Simulation summary

[DFT-r2SCAN] Al2Co3Ti5(101) slab (space group P4/mmm, #123), 11.3 Å thick film (remark: doubtful): spin polarization ratio near the Fermi energy = 30.39 %, maximum site-projected spin moment = 1.480 μ_B
[rMS-RPBEl] Ta6Cr5Mn (space group Immm), (001) surface, 6.5 Å film (remark: doubtful): spin polarization ratio near the Fermi energy = -27.21 %